Computed values

hcp Cu / CHGNet 0.3.0 (machine-learned potential) / cell volume V 23.62 Å³ / number of atoms in the cell 2 / volume per atom 11.81 Å³
CaCoSb2 (P4/nmm) / r2SCAN meta-GGA (remark: doubtful) / cell volume V 187.4 Å³ / number of formula units Z 2 / volume per atom 23.43 Å³
Ag2CdPbS4 (I-42m) / r²SCAN+SOC / cell volume V (16 atoms) 404.5 Å³
Ge2Lu6PtSi8 (Pmm2) / r2SCAN meta-GGA / cell volume V (17 atoms) 316.9 Å³ / volume per atom 18.64 Å³
BeCd3Te4 (Amm2) / r2SCAN meta-GGA / cell volume V (16 atoms) 509.5 Å³
Bi2PtO6 (P212121) / r²SCAN+rVV10 / cell volume V (36 atoms) 497.5 Å³ / volume per atom 13.82 Å³
CaY5 (P-62m) / r2SCAN meta-GGA / cell volume V 206.8 Å³ / number of formula units Z 1
Al3Zr5 (I4/mcm) / r2SCAN meta-GGA / cell volume V (Z = 4) 663.4 Å³